First-principles data

* monoclinic zirconium dioxide (P2₁/c, no. 14): strained cells' levels (r²SCAN, without spin-orbit coupling) deformation potential constant E1 for electrons 1.6 eV
* ZnGeAsP (Cc), temperature: 600, bands: hse06, carriers: electrons, doping: 19: strained cells' levels (r²SCAN, without spin-orbit coupling) deformation potential constant E1 for electrons 5.5 eV
* cubic barium stannate: strained cells' levels (r²SCAN, without spin-orbit coupling) deformation potential constant E1 for electrons 10.9 eV
* BaCu2O4 (Cmmm), temperature: 900, bands: hse06, carriers: electrons, doping: 19: strained cells' levels (r²SCAN, without spin-orbit coupling) deformation potential constant E1 for electrons 1.3 eV